DFT results

Calculations on cubic AlMo₆Ge (Pm3̄) with r²SCAN yield an average atomic basin volume of molybdenum from Bader analysis of 16.2 Å³, an average atomic basin volume of aluminum from Bader analysis of 8.2 Å³ and an average atomic basin volume of germanium from Bader analysis of 15.5 Å³.
Calculations on monoclinic VMn₂Br₆ (C2/m) with r2SCAN+U+rVV10 yield an average atomic basin volume of manganese from Bader analysis of 12.1 Å³, an average atomic basin volume of vanadium from Bader analysis of 12.2 Å³ and an average atomic basin volume of bromine from Bader analysis of 33.6 Å³.
With r²SCAN, we obtain for monoclinic GaAg₃La (Cm) an average atomic basin volume of lanthanum from Bader analysis of 23.0 Å³, an average atomic basin volume of silver from Bader analysis of 21.9 Å³ and an average atomic basin volume of gallium from Bader analysis of 19.1 Å³.
Calculations on rhombohedral IrLaBa (R3̄m) with r2SCAN+rVV10 yield an average atomic basin volume of barium from Bader analysis of 42.6 Å³, an average atomic basin volume of lanthanum from Bader analysis of 33.0 Å³ and an average atomic basin volume of iridium from Bader analysis of 37.5 Å³.
With r2SCAN+rVV10, we obtain for tetragonal RhLa₃Se₂ (I4/mmm) an average atomic basin volume of lanthanum from Bader analysis of 23.0 Å³, an average atomic basin volume of rhodium from Bader analysis of 32.2 Å³ and an average atomic basin volume of selenium from Bader analysis of 32.8 Å³.
With r²SCAN, we obtain for cubic YB₁₂ (Fm3̄m) an average atomic basin volume of yttrium from Bader analysis of 12.3 Å³ and an average atomic basin volume of boron from Bader analysis of 7.7 Å³.
Calculations on Rh2As (Pnma) with r²SCAN yield an average atomic basin volume of rhodium from Bader analysis of 14.9 Å³ and an average atomic basin volume of arsenic from Bader analysis of 13.2 Å³.
With r²SCAN, we obtain for tetragonal ZnCo₈ (I4/mmm) an average atomic basin volume of cobalt from Bader analysis of 11.0 Å³ and an average atomic basin volume of zinc from Bader analysis of 11.2 Å³.